Computed values

ZrAuIn2 in P4/mmm was studied in DFT-HSE06, where its unit-cell volume equals 82.25 Å³, its number of atoms in the cell equals 4 and its volume per atom equals 20.56 Å³.

Within PET-OMAD-S (machine-learned potential), ZrV5N6 in P-3m1 is found to have a unit-cell volume (Z = 1) of 107.6 Å³.

BaCuGe in P63/mmc was studied in DFT-PBE, where its unit-cell volume equals 158.6 Å³ and its number of atoms in the cell equals 6.

Within DFT-PBE, Cs2Cu2ZrTe4 in P42/mcm is found to have a unit-cell volume of 627.7 Å³ and a number of formula units Z of 2.

Within r²SCAN+rVV10, Mg14GeTe16 in I-42m is found to have a unit-cell volume of 2087 Å³ and a number of atoms in the cell of 62.

YScAgAu in P4mm was studied in DFT-r2SCAN, where its unit-cell volume (4 atoms) equals 85.88 Å³ and its volume per atom equals 21.47 Å³.

Within DFT-PBEsol, In2PAs in P3m1 is found to have a unit-cell volume (4 atoms) of 106.3 Å³ and a volume per atom of 26.57 Å³.

Al2PSb in R3m was studied in MS0, where its unit-cell volume (hexagonal axes) equals 597.9 Å³ and its number of formula units Z equals 6.

Within SevenNet-l3i5 (machine-learned potential), PbAl2HfO6 in I-42m is found to have a unit-cell volume (Z = 2) of 209.7 Å³.

Within DFT-r2SCAN, Cs2O (cesium oxide) in Pnnm is found to have a unit-cell volume of 197.0 Å³ and a number of formula units Z of 2.

BaCaZr2O6 in P4/mmm was studied in DFT (LDA), where its unit-cell volume equals 137.2 Å³, its number of formula units Z equals 1 and its volume per atom equals 13.72 Å³.

Zr3SnO in Pm-3m was studied in PET-OMat-S (machine-learned potential), where its unit-cell volume equals 91.37 Å³ and its number of formula units Z equals 1.